Computed values

At the LAK level, the (11-20) surface of Mg2Pb3S4Se (R-3m, rhombohedral) (8.0 Å film) (remark: doubtful: the cells may differ in a second way, such as a distortion that only some of them made, so their differences needn't come from the stated change) shows a surface electron affinity of 3.02 eV.
At the HSE06 level, the (1 1 2) surface of AlAsO4 (I-4, tetragonal) (terminated by a half-occupied layer of O, with AlAs beneath, from the bulk band edges) shows a surface electron affinity of 4.94 eV.
At the r2SCAN level, the (010) surface of CdHg2Zn2Te5 (R3m) (6.7 Å film) shows a surface electron affinity of 3.82 eV.
At the HSE06 level, the (100) surface of ZnAl2Te4 (I-4) (ending in 2 Te over ZnAl2, from the bulk band edges) shows a surface electron affinity of 3.90 eV.
At the HSE06 level, the (1 1 0) surface of FeAlF5 (Immm, orthorhombic) (terminated by a half-occupied layer of F, with F and FeAlF2 beneath, from the bulk band edges) shows a surface electron affinity of 2.23 eV.
At the r2SCAN level, the (2 1 0) surface of BaSr3O4 (Pm-3m, cubic) (Sr2O2-terminated, with BaSrO2 beneath, from the bulk band edges) shows a surface electron affinity of 0.30 eV.
At the r2SCAN level, the (0 1 -1) surface of Gd5Y11O24 (P1, triclinic) (GdO3-terminated, with 2 Y beneath, from the bulk band edges) shows a surface electron affinity of 0.63 eV.
At the r2SCAN+U level, the (0 1 0) surface of CaNiSi2O6 clinopyroxene (terminated by a half-occupied layer of O, with Ca beneath, from the bulk band edges) shows a surface electron affinity of 2.42 eV.
According to r2SCAN+rVV10, the (111) surface of Y2MgSe4 (Fd-3m) (ending in half a plane of Y over Mg, from the bulk band edges) has a surface electron affinity of 3.43 eV.
At the r2SCAN level, the (001) surface of CaPdPt2O6 (Cmmm) (ending in half a plane of Pt2O2 over CaPdO4, from the bulk band edges) shows a surface electron affinity of 5.46 eV.
According to HSE06, the (0 0 1) surface of Na4FeO4 (P-1, triclinic) (Na-terminated, with O beneath, from the bulk band edges) has a surface electron affinity of 1.99 eV.
According to HSE06, the (3 1 -1) surface of Ba2Hf3O8 (C2/m, monoclinic) (O-terminated, with O and Hf beneath, from the bulk band edges) has a surface electron affinity of 1.17 eV.
According to HSE06, the (0 1 0) surface of In3AsP2 (Cc, monoclinic) (In2AsP-terminated, with In2P2 beneath, from the bulk band edges) has a surface electron affinity of 4.38 eV.
According to PBEsol, the (1 0 0) surface of HgZnSe2 (Pna2_1, orthorhombic) (7.2 Å film) has a surface electron affinity of 4.46 eV.
At the r2SCAN level, the (1 0 0) surface of Pb2CdSSe2 (I4mm, tetragonal) (8.4 Å film) shows a surface electron affinity of 3.61 eV.
At the HSE06 level, the (201) surface of Y2Be2GeO7 (P-421m) (ending in half a plane of O over half a plane of O and O, from the bulk band edges) shows a surface electron affinity of 1.24 eV.